{"compound": "AgNiF3", "space_group": "R-3c, #167", "method": "r2SCAN+U", "mean vibrational wavenumber of the Ag sublattice [cm-1]": 80, "mean vibrational wavenumber of the Ni sublattice [cm-1]": 235, "mean vibrational wavenumber of the F sublattice [cm-1]": 268}
{"compound": "BaAg2VSeS3", "space_group": "P1, #1", "method": "DFT-r2SCAN", "average phonon wavenumber [cm-1]": 155, "first-moment Debye temperature [K]": 297, "widest phononic band gap [cm-1]": 75, "zero-point energy [meV per atom]": 28.8, "specific heat capacity at constant volume cV (T = 298 K) [J/g·K]": 0.322}
{"compound": "Ba3Cu2O5", "space_group": "Immm, #71", "method": "DFT-r2SCAN", "mean vibrational wavenumber of the Ba sublattice [cm-1]": 110, "mean vibrational wavenumber of the Cu sublattice [cm-1]": 201, "mean vibrational wavenumber of the O sublattice [cm-1]": 315}
{"compound": "BaTiO3 (barium metatitanate)", "space_group": "P2_1/m, #11", "method": "DFT-r2SCAN", "mean vibrational wavenumber of the Ba sublattice [cm-1]": 98, "mean vibrational wavenumber of the Ti sublattice [cm-1]": 364, "mean vibrational wavenumber of the O sublattice [cm-1]": 402}
{"compound": "Ba3BiO", "space_group": "Pm-3m, #221", "method": "r2SCAN+rVV10", "mean vibrational wavenumber of the Ba sublattice [cm-1]": 77, "mean vibrational wavenumber of the Bi sublattice [cm-1]": 60, "mean vibrational wavenumber of the O sublattice [cm-1]": 242}
{"compound": "ScZn12", "space_group": "I4/mmm, #139", "method": "DFT-r2SCAN", "mean vibrational wavenumber of the Sc sublattice [cm-1]": 164, "mean vibrational wavenumber of the Zn sublattice [cm-1]": 139}
{"compound": "Ba2Mn(PO4)2", "space_group": "P2_1/c, #14", "method": "r2SCAN+U", "mean vibrational wavenumber of the Ba sublattice [cm-1]": 95, "mean vibrational wavenumber of the Mn sublattice [cm-1]": 191, "mean vibrational wavenumber of the P sublattice [cm-1]": 634, "mean vibrational wavenumber of the O sublattice [cm-1]": 473}
{"compound": "Hg3Te2S", "space_group": "Cmc2_1, #36", "method": "r2SCAN+rVV10", "average phonon wavenumber [cm-1]": 103, "first-moment Debye temperature [K]": 198, "widest phononic band gap [cm-1]": 85, "zero-point energy [meV per atom]": 19.2, "specific heat capacity at constant volume cV (T = 298 K) [J/g·K]": 0.163}
{"compound": "WFeSi", "space_group": "F-43m, #216", "method": "DFT-r2SCAN", "mean vibrational wavenumber of the W sublattice [cm-1]": 164, "mean vibrational wavenumber of the Fe sublattice [cm-1]": 309, "mean vibrational wavenumber of the Si sublattice [cm-1]": 345}
{"compound": "Mg2CrN3", "space_group": "Cmc2_1, #36", "method": "DFT-r2SCAN", "average phonon wavenumber [cm-1]": 424, "first-moment Debye temperature [K]": 813, "widest phononic band gap [cm-1]": 43, "zero-point energy [meV per atom]": 78.8, "specific heat capacity at constant volume cV (T = 298 K) [J/g·K]": 0.739}
{"compound": "LiNb3O8 (lithium triniobate)", "space_group": "Cm, #8", "method": "DFT-r2SCAN", "mean vibrational wavenumber of the Li sublattice [cm-1]": 321, "mean vibrational wavenumber of the Nb sublattice [cm-1]": 252, "mean vibrational wavenumber of the O sublattice [cm-1]": 424}
{"compound": "BaFeSn2F8", "space_group": "P-1", "method": "r2SCAN+U", "mean vibrational wavenumber of the Ba sublattice [cm-1]": 88, "mean vibrational wavenumber of the Fe sublattice [cm-1]": 196, "mean vibrational wavenumber of the Sn sublattice [cm-1]": 132, "mean vibrational wavenumber of the F sublattice [cm-1]": 231}
{"compound": "Gd3ScO6", "space_group": "Cmc2_1, #36", "method": "DFT-r2SCAN", "mean vibrational wavenumber of the Gd sublattice [cm-1]": 139, "mean vibrational wavenumber of the Sc sublattice [cm-1]": 304, "mean vibrational wavenumber of the O sublattice [cm-1]": 390}
{"compound": "PrNi2B2C", "space_group": "I4/mmm, #139", "method": "DFT-r2SCAN", "mean vibrational wavenumber of the Pr sublattice [cm-1]": 130, "mean vibrational wavenumber of the Ni sublattice [cm-1]": 197, "mean vibrational wavenumber of the B sublattice [cm-1]": 534, "mean vibrational wavenumber of the C sublattice [cm-1]": 611}
{"compound": "clathrate-I Ba4Au3Si20", "method": "DFT-r2SCAN", "mean vibrational wavenumber of the Ba sublattice [cm-1]": 72, "mean vibrational wavenumber of the Au sublattice [cm-1]": 90, "mean vibrational wavenumber of the Si sublattice [cm-1]": 293}
{"compound": "perovskite-type NdRh3B", "method": "DFT-r2SCAN", "mean vibrational wavenumber of the Nd sublattice [cm-1]": 124, "mean vibrational wavenumber of the Rh sublattice [cm-1]": 145, "mean vibrational wavenumber of the B sublattice [cm-1]": 519}
{"compound": "AlTaO4 (aluminum orthotantalate)", "space_group": "Pbcn, #60", "method": "DFT-r2SCAN", "mean vibrational wavenumber of the Al sublattice [cm-1]": 423, "mean vibrational wavenumber of the Ta sublattice [cm-1]": 179, "mean vibrational wavenumber of the O sublattice [cm-1]": 499}
{"compound": "Sr2InGaO5", "space_group": "Cmc2_1, #36", "method": "DFT-r2SCAN", "mean vibrational wavenumber of the Sr sublattice [cm-1]": 150, "mean vibrational wavenumber of the In sublattice [cm-1]": 170, "mean vibrational wavenumber of the Ga sublattice [cm-1]": 242, "mean vibrational wavenumber of the O sublattice [cm-1]": 395}
{"compound": "Ag2CoCr2S6", "space_group": "C2/m, #12", "method": "DFT-r2SCAN", "mean vibrational wavenumber of the Ag sublattice [cm-1]": 84, "mean vibrational wavenumber of the Co sublattice [cm-1]": 246, "mean vibrational wavenumber of the Cr sublattice [cm-1]": 226, "mean vibrational wavenumber of the S sublattice [cm-1]": 279}
{"compound": "NaScS2", "space_group": "R-3m, #166", "method": "DFT-r2SCAN", "mean vibrational wavenumber of the Na sublattice [cm-1]": 164, "mean vibrational wavenumber of the Sc sublattice [cm-1]": 209, "mean vibrational wavenumber of the S sublattice [cm-1]": 234}
{"compound": "PrP5 (praseodymium pentaphosphide)", "space_group": "P2_1/m, #11", "method": "DFT-r2SCAN", "average phonon wavenumber [cm-1]": 264, "first-moment Debye temperature [K]": 507, "widest phononic band gap [cm-1]": 76, "zero-point energy [meV per atom]": 49.1, "specific heat capacity at constant volume cV (T = 298 K) [J/g·K]": 0.431}
{"compound": "Sr2Pd2In", "space_group": "C2/c, #15", "method": "DFT-r2SCAN", "mean vibrational wavenumber of the Sr sublattice [cm-1]": 101, "mean vibrational wavenumber of the Pd sublattice [cm-1]": 95, "mean vibrational wavenumber of the In sublattice [cm-1]": 108}
{"compound": "NiPtHfO6", "space_group": "P42nm", "method": "r2SCAN+U", "mean vibrational wavenumber of the Ni sublattice [cm-1]": 230, "mean vibrational wavenumber of the Pt sublattice [cm-1]": 203, "mean vibrational wavenumber of the Hf sublattice [cm-1]": 126, "mean vibrational wavenumber of the O sublattice [cm-1]": 446}
{"compound": "Cu2MgSiSe2S2", "space_group": "Fmm2", "method": "DFT-r2SCAN", "mean vibrational wavenumber of the Cu sublattice [cm-1]": 116, "mean vibrational wavenumber of the Mg sublattice [cm-1]": 238, "mean vibrational wavenumber of the Si sublattice [cm-1]": 367, "mean vibrational wavenumber of the Se sublattice [cm-1]": 160, "mean vibrational wavenumber of the S sublattice [cm-1]": 272}